Task: estimate the r²SCAN+rVV10 result for the ZnSnP2(110)/AlP(110) interface.
Answer: work of separation (WoS) 2.11 J m⁻², shortest interatomic distance across the interface 2.34 Å and interfacial dipole shift 0.03 eV

Task: estimate the r2SCAN result for Rb2AgCaF6 (P4/mmm).
Answer: Curie–Weiss temperature 298 K